{"compound": "Ca4RuO6(11-20) slab", "space_group": "R-3c", "method": "the study of adsorption in HSE06+D4 (starting from r²SCAN's structures)", "E_ads(H) from HSE06+D4 [eV]": -0.77, "NH3 adsorption energy (HSE06+D4) [eV]": -0.98, "E_ads(H) − E_ads(NH3) (HSE06+D4) [eV]": 0.20}
{"compound": "Ba4CeMn3O12(01-12) slab", "space_group": "R-3m", "method": "the study of adsorption in HSE06+D4 (starting from r²SCAN's structures)", "E_ads(H) from HSE06+D4 [eV]": -1.56}